Computed values

| formula | space group | functional | result |
|---|---|---|---|
| monoclinic Hg2Cd2SeTe3 | Cm | Stillinger-Weber (force field) | cell volume V 515.7 Å³; number of formula units Z 2; volume per atom 32.23 Å³ |
| HgZn4S3Se2 | Imm2 | PET-MAD-S 1.6+D3(BJ) (machine-learned potential) | cell volume V 433.5 Å³; number of formula units Z 2; volume per atom 21.67 Å³ |
| IrCu | Cmmm | MACE-MPA-0 (machine-learned potential) | cell volume V 54.64 Å³; number of formula units Z 2; volume per atom 13.66 Å³ |
| tetragonal NbBiCa2O6 | P4/mmm | PBEsol | cell volume V 146.8 Å³; number of atoms in the cell 10; volume per atom 14.68 Å³ |
| NbPtSTe3 | P3m1 | rVV10 | cell volume V (6 atoms) 158.0 Å³ |
| tetragonal NbTaSc2O8 | I-4 | r²SCAN | cell volume V 263.2 Å³; number of formula units Z 2; volume per atom 10.96 Å³ |
| Na3BS3 | P-62c | PBE | cell volume V (Z = 2) 313.2 Å³; volume per atom 22.37 Å³ |
| monoclinic Al2Rb2Sb3 | C2/m | r2SCAN+rVV10 | cell volume V (28 atoms) 948.6 Å³ |
| HgRhF6 | R-3 | r²SCAN | cell volume V (hexagonal axes, Z = 3) 335.8 Å³; volume per atom 13.99 Å³ |
| In6AlAs7 | R3m | PET-OMat-S (machine-learned potential) | cell volume V (hexagonal axes) 1207 Å³; number of formula units Z 3 |
| trigonal PbTlSbBr6 | P312 | r²SCAN | cell volume V (Z = 1) 348.5 Å³ |
| Zr3Ti3FeSe2 | P31m | r²SCAN | cell volume V 314.4 Å³; number of formula units Z 2 |
| monoclinic Sn2Al2ScLiNa6O12 | C2/m | r²SCAN | cell volume V (48 atoms) 517.0 Å³ |
| orthorhombic SnPdCa | Pnma | r²SCAN | cell volume V 271.8 Å³; number of formula units Z 4; volume per atom 22.65 Å³ |
| black phosphorus | - | HSE06+D3(BJ) | cell volume V (8 atoms) 140.1 Å³; volume per atom 17.51 Å³ |
| tetragonal SnCd4S5 | I4/mmm | LDA | cell volume V 396.5 Å³; number of atoms in the cell 20 |
| orthorhombic AlLa2Si2 | Immm | PBEsol | cell volume V 226.8 Å³; number of formula units Z 2 |
| tetragonal SnAl3Co4 | P4/mmm | LDA | cell volume V 94.66 Å³; number of formula units Z 1 |
| hexagonal NbTiSi | P-62m | PBE | cell volume V 147.4 Å³; number of formula units Z 3 |
| tetragonal GaAl4P5 | I-4 | GFN1-xTB (tight binding) | cell volume V 432.3 Å³; number of formula units Z 2 |
| tetragonal Be2CaPAs | I4mm | PBEsol | cell volume V (10 atoms) 161.2 Å³; volume per atom 16.12 Å³ |
| monoclinic ZrMg2S3O | Cm | MACE-MPA-0 (machine-learned potential) | cell volume V (14 atoms) 299.8 Å³ |
| monoclinic Ga3AlNi2Y2 | Cm | r²SCAN | cell volume V 276.6 Å³; number of formula units Z 2 |
| monoclinic Ti2KBr6 | C2/m | r2SCAN+U+rVV10 | cell volume V (Z = 2) 568.8 Å³ |